Calculated properties

1. CuPt-ordered AlGaAs2: CHGNet 0.3.0 (machine-learned potential) volume of the conventional unit cell (hexagonal axes) 283.7 Å³, number of formula units Z 3